Computed values

Crystal	Symmetry	Method	Unit cell volume [Å³]	Number of atoms in the cell
monoclinic Y₃In₂Al₂GaN₈	Cm	PBEsol	381.0	32